Computed values

Sr2ZrAlO6 (Fm-3m) by TASK → density of states N(E) averaged over approximately E<sub>F</sub> ± 0.4 eV 0.481 states/eV per atom
MgCu8In3 (P3m1) by HSE06 → density of states N(E) averaged over approximately E<sub>F</sub> ± 0.4 eV 0.199 states/eV per atom
Pt8In2P (Cmmm), Ga substituting for In, 1 in 6 by HISS → density of states N(E) averaged over approximately E<sub>F</sub> ± 0.4 eV 0.348 states/eV per atom
TaIrCoAl (P4mm) by optB88-vdW → density of states N(E) averaged over approximately E<sub>F</sub> ± 0.4 eV 0.637 states/eV per atom
TiMnCoGa (F-43m) by mBEEF (remark: doubtful) → density of states N(E) averaged over approximately E<sub>F</sub> ± 0.4 eV 0.917 states/eV per atom, spin polarisation near the Fermi level -43.71 %, largest single-site spin moment (m<sub>max</sub>) 3.160 Bohr magnetons
La<sub>2</sub>YPt<sub>4</sub>Ga<sub>3</sub> (C222) by HSE06 → density of states N(E) averaged over approximately E<sub>F</sub> ± 0.4 eV 0.482 states/eV per atom
PdAgC<sub>4</sub>N<sub>4</sub> (Cmcm) by r²SCAN+rVV10 → density of states N(E) averaged over approximately E<sub>F</sub> ± 0.4 eV 0.267 states/eV per atom
ZrScCo<sub>4</sub>Al<sub>2</sub> (P4/mmm) by r2SCAN → density of states N(E) averaged over approximately E<sub>F</sub> ± 0.4 eV 0.428 states/eV per atom, spin polarisation near the Fermi level 18.41 %, isotropic shear modulus μ (Hill approximation) 75.77 GPa, Hill-averaged Young's modulus 193.4 GPa, largest single-site spin moment (m<sub>max</sub>) 0.881 Bohr magnetons, excess enthalpy over a mechanical mixture of Pm-3m ZrCo<sub>2</sub>Al and Pm-3m ScCo<sub>2</sub>Al -2.993 meV atom⁻¹
V<sub>2</sub>WMoTe<sub>8</sub> (Pmm2) by r²SCAN+rVV10 → density of states N(E) averaged over approximately E<sub>F</sub> ± 0.4 eV 0.404 states/eV per atom, largest single-site spin moment (m<sub>max</sub>) 1.342 Bohr magnetons
Ba<sub>3</sub>Sr<sub>2</sub>Al<sub>5</sub>Sn (P-6m2), Si substituting for Al (SiAl) (4-fold site), site fraction 1/20 by HSE03 → density of states N(E) averaged over approximately E<sub>F</sub> ± 0.4 eV 0.335 states/eV per atom
LaAgPt<sub>2</sub>Al<sub>2</sub> (Cccm) by AM05 (remark: doubtful) → density of states N(E) averaged over approximately E<sub>F</sub> ± 0.4 eV 0.543 states/eV per atom
ScZr<sub>2</sub>Al (P4/mmm), Hf substituting for Zr (HfZr), site fraction 1/16 by WC → density of states N(E) averaged over approximately E<sub>F</sub> ± 0.4 eV 0.936 states/eV per atom
CuNi<sub>2</sub>Co (P4/mmm) by PBEsol+SOC → density of states N(E) averaged over approximately E<sub>F</sub> ± 0.4 eV 1.381 states/eV per atom, largest single-site spin moment (m<sub>max</sub>) 1.725 Bohr magnetons, max. abs. orbital moment on a single atom 0.142 Bohr magnetons
CrCo<sub>2</sub>Zn<sub>2</sub> (I4/mmm), neutral Co on the Cr site (CoCr), 25-atom host supercell by LDA → density of states N(E) averaged over approximately E<sub>F</sub> ± 0.4 eV 0.819 states/eV per atom
Ti<sub>2</sub>Rh (I4/mmm), In substituting for Rh (InRh), with 20% indium by HSE06 → density of states N(E) averaged over approximately E<sub>F</sub> ± 0.4 eV 0.434 states/eV per atom
Mo<sub>4</sub>Ru<sub>6</sub>CoNi (Cm), -0.75% axial strain in the [001] direction by HISS → density of states N(E) averaged over approximately E<sub>F</sub> ± 0.4 eV 0.677 states/eV per atom